Computed values

Hf2O8TiW (space group C222, No. 21); MACE-MPA-0 (machine-learned potential); unit cell volume: 325.1 Å³; number of formula units Z: 2